Calculated properties

DFT (PBEsol) run on K3RbMg4Bi4 (I4mm) finished: isotropic aggregate VS = 1.667 km s⁻¹, θD^el = 170.6 K
r2SCAN meta-GGA run on Ta₂ThO₇ (C2/m, #12) finished: bulk modulus = 188 GPa
HSE06 hybrid DFT run on monoclinic SiP2O7 (P21/c), (001) surface, ending in O over O, from the bulk band edges finished: CBM depth below vacuum = 3.38 eV
r2SCAN+rVV10 run on Ga₃AsS₃ (P6₃mc, #186) finished: ρ_calc = 4.15 g/cm3, decomposition energy (negative if stable) = 32 meV atom⁻¹, cohesive energy of the solid = 3.73 eV per atom
r2SCAN meta-GGA run on Li₆Rb₅B₁₁O₂₂ (C2, #5) finished: mh* along b = 11 mₑ, hole effective mass along a = 13 mₑ
r2SCAN+rVV10 run on ScCuTe₂ (C2/m, #12) finished: bulk modulus = 50 GPa
r2SCAN + SOC run on PtTa₂Se₇ (C2/m, #12) (remark: The undoped crystal's own electrons and holes change the coefficient by 10 μV/K or more up to 10²⁰ per cm³ at 300 K, up to 10²¹ at 600 K and up to 10²¹ at 900 K, and the second set's often at heavier doping and lower temperature too. Those values, of which some even have their sign reversed, hang on the overlap, and on giving electrons and holes the same relaxation time. r2SCAN can close a real gap. HSE06 gives these bands no gap) finished: Seebeck coefficient along the maximum-conductivity direction at zero doping and T = 300 K = -17 uV/K, Seebeck coefficient along the maximum-conductivity direction at zero doping and T = 600 K = -28 uV/K, Seebeck coefficient along the maximum-conductivity direction at zero doping and T = 900 K = -35 uV/K, thermoelectric power of the undoped crystal along its second-best conducting axis at 300 K = 11 uV/K, thermoelectric power of the undoped crystal along its second-best conducting axis at 600 K = 33 uV/K, thermoelectric power of the undoped crystal along its second-best conducting axis at 900 K = 55 uV/K
r2SCAN meta-GGA run on Co₇Gd₂B₃ (P6/mmm, #191) finished: magnetic polarization J = 0.12 T [experimental value: saturation moment per atom 0.875 μB]
r2SCAN+rVV10 run on SrMgF4 (Cmc21) finished: magnetic moment = 0.00 μ_B/atom
r2SCAN + SOC run on monoclinic ScSr₂SbO₆, holes in the valence band finished: Seebeck coefficient S at T = 300 K and doping concentration 1e+18 cm⁻³ = 752 uV/K, Seebeck coefficient S at T = 300 K and doping concentration 1e+19 cm⁻³ = 554 uV/K, Seebeck coefficient S at T = 300 K and doping concentration 1e+20 cm⁻³ = 356 uV/K, Seebeck coefficient S at T = 300 K and doping concentration 1e+21 cm⁻³ = 165 uV/K
PET-OMat-S (machine-learned potential) run on Ca₂SrTe₃ (P3̄m1, #164) finished: elastic stiffness coefficient c44 = 27.34 GPa, Voigt-Reuss-Hill Poisson ratio ν_VRH = 0.242, vL (polycrystal) = 3.809 km s⁻¹, isotropic aggregate VS = 2.221 km s⁻¹, θD^el = 225.4 K
r2SCAN meta-GGA run on ZrHfSc₂O (P4/mmm, #123) finished: computed Eg (with SOC) = 0.00 eV
r2SCAN meta-GGA run on ZnSnAsP (Cc) finished: occupied As 4s band center relative to the valence band maximum = -10.84 eV, occupation n_4p per As atom = 4.0, occupied As 4p band center relative to the valence band maximum = -2.76 eV, occupation n_3p per P atom = 4.1, occupied P 3p band center relative to the valence band maximum = -3.09 eV
r2SCAN with HSE06 band edges run on Au₃Y₃Sb₄ (I4̄3d, #220), missing Au atom (V_Au), growth conditions giving the lowest defect formation energy finished: defect formation energy at mid-gap = 0.62 eV
r2SCAN meta-GGA run on Cu₂Pd₃Sc₂ (C2/m, #12) finished: Fermi-level density of states = 0.46 per eV per atom
r2SCAN+rVV10 run on MoGe₂(001) grown on HgCdTe₂(100) [zincblende (110)] (remark: this method failed a lab check: work of separation) finished: separation work = 1.67 J/m²
r2SCAN meta-GGA run on Hg₂P₃Cl (C2/c, #15), evaluated at temperature T = 600 K finished: lattice contribution to the thermal conductivity parallel to a = 0.81 W/mK, lattice thermal conductivity along the b axis = 0.67 W/mK, κ_lat (c axis) = 0.76 W/mK
r2SCAN+rVV10 shifted to the HSE06 gap run on (N2H5)4(P4O12) (P-1) finished: 589 nm refractive index along an indicatrix axis inclined at 43° to b = 1.54, refractive index n for 589 nm light polarised at 15° to the c axis = 1.56, refractive index at 589 nm in a direction 39° from the a axis = 1.57
DFT (PBEsol) run on CuAlI4 (I-4) finished: E_form = -0.69 eV per atom
r2SCAN meta-GGA run on Sm₅Ge₃C (P6₃/mcm, #193) finished: Fermi-level density of states = 0.86 per eV per atom
r2SCAN meta-GGA run on InPd₂Sb (P2₁/c, #14) finished: computed Eg (with SOC) = 0.00 eV
PBEsol+DMFT run on WV₂B₆ (R3̄m, #166) finished: largest local d moment surviving at long times in the paramagnet = 0.220 μ_B, largest unscreened (instantaneous) d-shell local moment = 1.796 μ_B, quasiparticle mass renormalization = 1.207
r2SCAN meta-GGA run on ZnPtMg(130) (Cmcm, #63) finished: vacuum work function = 4.15 eV
r2SCAN + SOC run on CaBeNbN3 (P21/m) finished: valence-band spin splitting = 0.00 meV, valence-band spin-splitting constant = 0.00 eV Å, conduction-electron spin splitting = 0.00 meV, linear spin-splitting coefficient of the conduction band = 0.00 eV Å